Computed values

We ran optB88-vdW on Cu$_{2}$SSc$_{2}$Te$_{3}$ (C2) and found that its conventional cell volume is 382.6 Å³, its number of atoms in the cell is 16 and its volume per atom is 23.91 Å³. When Cd$_{2}$Pb$_{8}$S$_{5}$SeTe$_{4}$ (Cm) is calculated with r²SCAN, the cell volume is 1149 Å³ and the number of formula units Z is 2.